First-principles data

Within r2SCAN shifted to the HSE06 gap, trigonal KMnOsO<sub>6</sub> (P312, No. 149) is found to have a long-wavelength refractive index of 2.36, a clamped-ion dielectric permittivity ε(∞) of 5.55, a real refractive index (589 nm) of 2.58, a static electronic birefringence of 0.389, a birefringence Δn at 589 nm of 0.527 and a direct absorption edge (α = 1 μm⁻¹) of 1.79 eV.